Computed values

When SrCa(OH)₂Br₂ [P3m1] is calculated with r²SCAN+SOC, the r²SCAN energy gap with spin-orbit interaction is 4.97 eV.

When BiCuO₂ [R3̄m] is calculated with r²SCAN+SOC, the r²SCAN energy gap with spin-orbit interaction is 0.37 eV.

When C₉H₁₈Cl₄N₃O₂P₃ [P1̄] is calculated with r²SCAN+SOC, the r²SCAN energy gap with spin-orbit interaction is 4.82 eV.

When Li₄AgBr₅ [P3m1] is calculated with r²SCAN+SOC, the r²SCAN energy gap with spin-orbit interaction is 2.56 eV.